Simulation summary

* K2RuH6 (P-3m1): DFT-r2SCAN threshold energy for strong absorption (10 per micrometer) 1.825 eV, reflectance (589 nm) 32.47 %, real part of the complex refractive index at 589 nm 3.050, imaginary part of the refractive index at 589 nm 1.290, real part of the complex refractive index at 193 nm 2.284, imaginary part of the refractive index at 193 nm 1.503